DFT results

With r2SCAN, we obtain for triclinic Ag3Zr2F14 (P-1) a hole mass mh at 10 degrees from [111] of 1.5 m₀, a hole mass mh at 2 degrees from [1−10] of 6.1 m₀ and a hole mass mh at 10 degrees from [11−1] of 13 m₀. Calculations on orthorhombic La2Zn2O5 (Pnma) with r2SCAN yield a hole effective mass along [100] of 0.58 m₀ and a hole effective mass along c of 0.69 m₀. Calculations on monoclinic MnAsO4·H2O (C2/c) with r²SCAN+U yield a hole mass mh at 2 degrees from [101] of 5.6 m₀, an effective hole mass parallel to b of 9.9 m₀ and a hole mass mh at 2 degrees from [10−1] of 23 m₀. With r²SCAN+rVV10, we obtain for TlCuCdS2 (P2/c) a hole mass mh at 15 degrees from [10−1] of 0.72 m₀, an effective hole mass parallel to b of 1.4 m₀ and a hole mass mh at 16 degrees from [101] of 2.6 m₀. With r²SCAN+rVV10, we obtain for orthorhombic CsTl2Sn2Cl7 (Imm2) a hole effective mass along [100] of 0.21 m₀ and a hole effective mass along c of 4.3 m₀. With r²SCAN+rVV10, we obtain for rhombohedral CmSI (R-3m) a hole effective mass in the ab plane of 1.5 m₀ and a hole effective mass along c of 0.63 m₀. Calculations on trigonal Rb2AgCrCl6 (P-3m1) with r²SCAN+U+rVV10 yield a hole effective mass in the ab plane of 9.0 m₀ and a hole effective mass along c of 15 m₀. Calculations on tetragonal Mg30CrVO32 (P4/mmm) with r²SCAN+U yield a hole effective mass along c of 13 m₀. Calculations on tetragonal CaCu2Si8O20 (P-421c) with r2SCAN yield a hole effective mass in the ab plane of 17 m₀ and a hole effective mass along c of 17 m₀. Calculations on orthorhombic LaGdHf2O7 (Imma) with r2SCAN yield a hole effective mass along [100] of 1.4 m₀, an effective hole mass parallel to b of 1.7 m₀ and a hole effective mass along c of 1.8 m₀. With r2SCAN, we obtain for orthorhombic BaCa2ZnO4 (Cmcm) a hole effective mass along [100] of 2.6 m₀, a hole effective mass along c of 2.7 m₀ and an effective hole mass parallel to b of 4.2 m₀. Calculations on monoclinic SrAu(SeO3)2 (C2/c) with r2SCAN yield an effective hole mass parallel to b of 19 m₀.